TaNb2N3 (Cm) by DFT (PBEsol) → unit cell volume 127.8 Å³, number of atoms in the cell 12